Simulation summary

Formula  Space group  Method  Result
La1 O6 Sb1 Sr2  Fm-3m  DFT (r2SCAN)  nearest neighbours (Sb–O) 1.97 Å; nearest neighbours (La–O) 2.31 Å; nearest neighbours (Sr–O) 3.03 Å
Cr3 Ni12 Ti1  P4/mmm  DFT (r2SCAN)  nearest neighbours (Cr–Ni) 2.48 Å; nearest neighbours (Ni–Ni) 2.49 Å; nearest neighbours (Ti–Ni) 2.50 Å
L21 DyAu2In  -  DFT (r2SCAN)  nearest neighbours (Au–In) 3.00 Å; nearest neighbours (Dy–Au) 3.00 Å
Zr2FeCo6  C2/m  DFT (r2SCAN)  nearest neighbours (Fe–Co) 2.36 Å; nearest neighbours (Co–Co) 2.39 Å; nearest neighbours (Zr–Co) 2.77 Å
I1 Na3 Ni3 O8  R-3m  r²SCAN+U  nearest neighbours (I–O) 1.89 Å; nearest neighbours (Ni–O) 2.04 Å; nearest neighbours (Na–O) 2.34 Å
In1 La2 O7 Sb1  Imma  DFT (r2SCAN)  nearest neighbours (Sb–O) 1.98 Å; nearest neighbours (In–O) 2.15 Å; nearest neighbours (La–O) 2.30 Å
Cu1 Mg5 Ni2 O8  P4/mmm  r²SCAN+U  nearest neighbours (Ni–O) 2.07 Å; nearest neighbours (Mg–O) 2.09 Å; nearest neighbours (Cu–O) 2.10 Å
Cs1 F3 K2  P-3m1  DFT (r2SCAN)  nearest neighbours (K–F) 2.70 Å; nearest neighbours (Cs–F) 2.94 Å
TiCoIrGe  I-4m2  DFT (r2SCAN)  nearest neighbours (Co–Ge) 2.63 Å; nearest neighbours (Ti–Co) 2.63 Å; nearest neighbours (Ti–Ir) 2.63 Å
Mg2Cd2O3(OH)2  P-3m1  r²SCAN+rVV10  nearest neighbours (O–H) 0.96 Å; nearest neighbours (Mg–O) 2.09 Å; nearest neighbours (Cd–O) 2.31 Å
Au1 Rh2 Zr2  P4/mbm  DFT (r2SCAN)  nearest neighbours (Zr–Rh) 2.64 Å; nearest neighbours (Rh–Au) 2.88 Å
Hf3Po2  I4/mmm  r²SCAN+rVV10  nearest neighbours (Hf–Po) 3.03 Å; nearest neighbours (Hf–Hf) 3.11 Å
Cu5 Pt1 Zn4  C2/m  DFT (r2SCAN)  nearest neighbours (Cu–Zn) 2.52 Å; nearest neighbours (Cu–Cu) 2.61 Å; nearest neighbours (Pt–Cu) 2.61 Å
Cl3 Cs1 Pd1  Ibam  r²SCAN+rVV10  nearest neighbours (Pd–Cl) 2.28 Å; nearest neighbours (Cs–Cl) 3.49 Å
La1 Pt5 Sb1  R-3  DFT (r2SCAN)  nearest neighbours (Pt–Sb) 2.54 Å; nearest neighbours (Pt–Pt) 2.73 Å; nearest neighbours (La–Pt) 3.12 Å
Ag4 Cl8 Hg1  P-1  r²SCAN+rVV10  nearest neighbours (Hg–Cl) 2.41 Å; nearest neighbours (Ag–Cl) 2.46 Å